Computed values

[HSE] AgCuAl2Se4 (Amm2): cell volume = 373.3 Å³, number of formula units Z = 2
[GGA-PBEsol] Sn3Mn3Se2Te4 (P3m1): cell volume = 394.6 Å³, number of formula units Z = 1, volume per atom = 32.88 Å³
[N12] Mo2Ru (Fd-3m): cell volume = 368.6 Å³, number of formula units Z = 8
[r²SCAN+rVV10] monoclinic TlSc2F7 (C2/m, no. 12): cell volume (40 atoms) = 652.4 Å³, volume per atom = 16.31 Å³
[GGA-PBE] Sr2AgAuBi2 (P-6m2): cell volume (6 atoms) = 184.9 Å³
[r²SCAN] tetragonal Cr2NbO6 (P4_2/mnm, no. 136): cell volume (18 atoms) = 185.9 Å³
[LDA] tetragonal Ba2ZrSi2O8 (P4bm, no. 100): cell volume (Z = 2) = 381.4 Å³
[GGA-PBEsol] rhombohedral AgScSeTe (R3m, no. 160): cell volume (hexagonal axes) = 291.1 Å³, number of formula units Z = 3
[r²SCAN] tetragonal Na5PrW4O16 (I4_1/a, no. 88): cell volume = 1494 Å³, number of atoms in the cell = 104
[r²SCAN] monoclinic BaSr3Zr4O12 (Pm, no. 6): cell volume = 283.0 Å³, number of formula units Z = 1
[GFN1-xTB (tight binding)] 4H-silicon: cell volume (8 atoms) = 176.0 Å³
[r²SCAN+U] rhombohedral Cd2Ga3CrO8 (R-3m, no. 166): cell volume (hexagonal axes, Z = 3) = 480.1 Å³, volume per atom = 11.43 Å³
[PET-OMat-S (machine-learned potential)] orthorhombic CaLaIrZn (Amm2, no. 38): cell volume = 198.7 Å³, number of atoms in the cell = 8, volume per atom = 24.84 Å³
[PET-OMat-S (machine-learned potential)] TiNi5As (P4/mmm): cell volume = 87.29 Å³, number of atoms in the cell = 7
[HSE] Sc2LiAgTe4 (Ima2): cell volume = 853.1 Å³, number of atoms in the cell = 32
[r²SCAN] rhombohedral BaMgAg2 (R-3m, no. 166): cell volume (hexagonal axes) = 343.7 Å³, number of formula units Z = 3
[vdW-DF2] MnB4 (P21/c): cell volume (20 atoms) = 150.4 Å³
[GFN1-xTB (tight binding)] tetragonal SnC5Si2 (I-4, no. 82): cell volume (Z = 2) = 160.6 Å³
[r²SCAN+rVV10] monoclinic CaBCl5 (Cm, no. 8): cell volume = 436.4 Å³, number of formula units Z = 2
[PET-MAD-S 1.6 (machine-learned potential)] cubic Na2CdPb (F-43m, no. 216): cell volume (16 atoms) = 397.9 Å³
[r²SCAN] trigonal KBaSnNb3O9 (P3m1, no. 156): cell volume (15 atoms) = 200.9 Å³
[MACE-MPA-0+D3(BJ) (machine-learned potential)] tetragonal Sr2ZrTiO6 (I4/m, no. 87): cell volume = 261.3 Å³, number of formula units Z = 2
[GGA-PBEsol] TiNbAlC (P-3m1): cell volume = 112.0 Å³, number of formula units Z = 2, volume per atom = 14.00 Å³
[r²SCAN] Sc3YGaN5 (Imm2): cell volume (Z = 2) = 235.2 Å³